Computed values

Q: What does r2SCAN give for CoNi [C2]?
A: The slope of ln(magnetic moment) vs. ln(volume) is 0.52 and the bulk modulus is 222 GPa.

Task: estimate the r2SCAN result for FeAu8 [I4/mmm].
Answer: slope of ln(magnetic moment) vs. ln(volume) 0.26 and bulk modulus 149 GPa

Task: estimate the r2SCAN result for Ti3RhGa2 [P4/mmm].
Answer: slope of ln(magnetic moment) vs. ln(volume) 3.30 and bulk modulus 141 GPa

Task: estimate the r2SCAN result for CrMnFeSb [F-43m].
Answer: slope of ln(magnetic moment) vs. ln(volume) 0.99 and bulk modulus 104 GPa